{"compound": "KNaPaBr6", "space_group": "P-31c", "method": "r2SCAN+rVV10 shifted to the HSE06 gap", "long-wavelength index of refraction": 1.69, "high-frequency dielectric constant": 2.84, "index of refraction at 589 nm": 1.71, "optical anisotropy Δn in the long-wavelength limit": 0.005, "birefringence at 589 nm": 0.006, "reciprocal dispersive power": 39}
{"compound": "C12H8Cl2N2O2Os", "space_group": "Pc", "method": "r2SCAN+rVV10 shifted to the HSE06 gap", "long-wavelength index of refraction": 1.90, "high-frequency dielectric constant": 3.62, "index of refraction at 589 nm": 1.98, "optical anisotropy Δn in the long-wavelength limit": 0.200, "birefringence at 589 nm": 0.239, "reciprocal dispersive power": 13}